{"formula": "monoclinic Ba2CuF6", "sg": "C2/m", "xc": "HSE06", "calculated electronic band gap [eV]": 4.4}
{"formula": "rhombohedral Ba3Al4O9", "sg": "R-3m", "xc": "HSE06", "calculated electronic band gap [eV]": 5.7}
{"formula": "Rh8PdPt2", "sg": "C2/m", "xc": "r2SCAN", "calculated electronic band gap [eV]": 0.0}
{"formula": "monoclinic LaGaBr4", "sg": "C2/m", "xc": "HSE06", "calculated electronic band gap [eV]": 3.2}
{"formula": "K2La2O(BO3)2", "sg": "P21/c", "xc": "HSE06", "calculated electronic band gap [eV]": 5.9}
{"formula": "beta-As2Te3", "sg": "R-3m", "xc": "MS0", "calculated electronic band gap [eV]": 0.2, "lab value": "As2Te3 (amorphous): optical gap 0.87 eV"}
{"formula": "RbLiReBr6", "sg": "P-31c", "xc": "r2SCAN+rVV10", "calculated electronic band gap [eV]": 1.9}
{"formula": "monoclinic In2CuGa3O6", "sg": "C2/m", "case": "-1.5% biaxial strain parallel to (001)", "xc": "LDA", "calculated electronic band gap [eV]": 0.0}